With r2SCAN + SOC, we obtain for KBe$_2$CrF$_8$ [R$\bar{3}$] an anisotropy constant K of -0.035 MJ/m³, a magnetocrystalline energy of -0.033 meV per magnetic atom and a spin magnetization μ₀M of 0.23 T.
With r2SCAN + SOC, we obtain for Fe$_4$Pd$_{15}$Cu [P4/mmm] an anisotropy constant K of -0.22 MJ/m³, a magnetocrystalline energy of -0.098 meV per magnetic atom and a spin magnetization μ₀M of 0.76 T.
With r2SCAN + SOC, we obtain for SrMnPtO$_6$ [P312] (remark: may be wrong, to judge by measurements) an anisotropy constant K of -55.7 MJ/m³ and a magnetocrystalline energy of -21 meV per magnetic atom.
With r2SCAN + SOC, we obtain for hodgkinsonite (Zn$_2$MnSiO$_4$(OH)$_2$) an anisotropy constant K of 0.033 MJ/m³ and a magnetocrystalline energy of 0.026 meV per magnetic atom.
With r2SCAN + SOC, we obtain for Fe$_3$Rh [Immm] an anisotropy constant K of 0.35 MJ/m³, a magnetocrystalline energy of 0.036 meV per magnetic atom, a μ₀H_a of 0.39 T, a magnetic hardness parameter √(K/(μ₀M_s²)) of 0.30, an upper bound on (BH)_max of 571 kJ/m³ and a spin magnetization μ₀M of 2.23 T. Experiment gives Fe0.75Rh0.25 (alloy) a saturation moment per atom of 2.39 μB (0 K).
Calculations on SrFe$_2$AsN [Cmcm] with r2SCAN + SOC yield an anisotropy constant K of 2.27 MJ/m³ and a magnetocrystalline energy of 0.55 meV per magnetic atom.
Calculations on GaCrVO$_6$ [P4$_2$nm] with r2SCAN + SOC yield an anisotropy constant K of 0.092 MJ/m³, a magnetocrystalline energy of 0.050 meV per magnetic atom, a μ₀H_a of 0.86 T, a magnetic hardness parameter √(K/(μ₀M_s²)) of 1.27, an upper bound on (BH)_max of 14 kJ/m³ and a spin magnetization μ₀M of 0.27 T.
Calculations on Bi$_2$MnCrO$_6$ [P1] with r2SCAN + SOC yield an anisotropy constant K of 0.88 MJ/m³, a magnetocrystalline energy of 0.34 meV per magnetic atom, a μ₀H_a of 3.3 T, a magnetic hardness parameter √(K/(μ₀M_s²)) of 1.59, an upper bound on (BH)_max of 87 kJ/m³ and a spin magnetization μ₀M of 0.66 T.
Calculations on NiTa8C4S8 [R-3m] with r2SCAN + SOC yield an anisotropy constant K of 0.10 MJ/m³, a magnetocrystalline energy of 0.21 meV per magnetic atom and a spin magnetization μ₀M of 0.06 T.
Calculations on cobalt(II) telluride [P6$_3$/mmc] with r2SCAN + SOC yield an anisotropy constant K of 3.15 MJ/m³ and a magnetocrystalline energy of 0.73 meV per magnetic atom.
Calculations on Li$_4$CoSiO$_6$ [C2] with r2SCAN + SOC yield an anisotropy constant K of 0.41 MJ/m³, a magnetocrystalline energy of 0.24 meV per magnetic atom and a spin magnetization μ₀M of 0.13 T.
Calculations on CrNb$_2$O$_6$ [C2/m] with r2SCAN + SOC yield an anisotropy constant K of 0.24 MJ/m³ and a magnetocrystalline energy of 0.17 meV per magnetic atom.
With r2SCAN + SOC, we obtain for BiFeO3 [R-3] an anisotropy constant K of 1.72 MJ/m³ and a magnetocrystalline energy of 0.84 meV per magnetic atom.
With r2SCAN + SOC, we obtain for Cs2RbCrCl6 [Fm-3m] an anisotropy constant K of -0.0045 MJ/m³ and a magnetocrystalline energy of -0.0088 meV per magnetic atom.
Calculations on MgNi$_3$ [R$\bar{3}$m] with r2SCAN + SOC yield an anisotropy constant K of 0.37 MJ/m³, a magnetocrystalline energy of 0.039 meV per magnetic atom, a μ₀H_a of 3.4 T, a magnetic hardness parameter √(K/(μ₀M_s²)) of 2.47, an upper bound on (BH)_max of 15 kJ/m³ and a spin magnetization μ₀M of 0.28 T.
Calculations on MgCr$_2$Pd$_9$ [P4/mmm] with r2SCAN + SOC yield an anisotropy constant K of -0.34 MJ/m³ and a magnetocrystalline energy of -0.19 meV per magnetic atom.
Calculations on Ta3NbFe2 [P4/mmm] with r2SCAN + SOC yield an anisotropy constant K of 3.30 MJ/m³ and a magnetocrystalline energy of 0.97 meV per magnetic atom.
With r2SCAN + SOC, we obtain for Co$_2$NiRh$_3$ [Cmmm] an anisotropy constant K of 1.49 MJ/m³, a magnetocrystalline energy of 0.24 meV per magnetic atom, a μ₀H_a of 3.1 T, a magnetic hardness parameter √(K/(μ₀M_s²)) of 1.14, an upper bound on (BH)_max of 287 kJ/m³ and a spin magnetization μ₀M of 1.20 T.
With r2SCAN + SOC, we obtain for SrIrF$_6$ [R$\bar{3}$] an anisotropy constant K of -7.77 MJ/m³, a magnetocrystalline energy of -6.2 meV per magnetic atom and a spin magnetization μ₀M of 0.09 T.
Calculations on Ca$_2$Mn(BO$_3$)$_2$ [C2/m] with r2SCAN + SOC yield an anisotropy constant K of 0.0076 MJ/m³.
With r2SCAN + SOC, we obtain for Rb$_3$Fe$_2$Cl$_9$ [P$\bar{3}$m1] an anisotropy constant K of 0.042 MJ/m³ and a magnetocrystalline energy of 0.047 meV per magnetic atom.
Calculations on V$_4$MnRu [Cmmm] with r2SCAN + SOC yield an anisotropy constant K of 0.19 MJ/m³ and a magnetocrystalline energy of 0.018 meV per magnetic atom.
Calculations on La2Co2Sn [C2/c] with r2SCAN + SOC yield an anisotropy constant K of 0.19 MJ/m³.
Calculations on orthorhombic YMn2CP [Cmcm] with r2SCAN + SOC yield an anisotropy constant K of 0.32 MJ/m³ and a magnetocrystalline energy of 0.070 meV per magnetic atom.
With r2SCAN + SOC, we obtain for NbCrIr$_6$ [P$\bar{6}$m2] an anisotropy constant K of 3.94 MJ/m³ and a magnetocrystalline energy of 2.8 meV per magnetic atom.
Calculations on V2Ru5Ir [Amm2] with r2SCAN + SOC yield an anisotropy constant K of 0.45 MJ/m³, a magnetocrystalline energy of 0.15 meV per magnetic atom and a spin magnetization μ₀M of 0.07 T.
With r2SCAN + SOC, we obtain for FeRhSe$_2$ [P$\bar{4}$m2] an anisotropy constant K of 0.28 MJ/m³ and a magnetocrystalline energy of 0.14 meV per magnetic atom.